DFT results

α-CV2, at 10 GPa
functional: PBEsol+DMFT
largest lasting moment of a d shell in the paramagnet: 0.090 μB
largest instantaneous moment of a d shell: 1.784 μB
mass enhancement of the quasiparticles: 1.212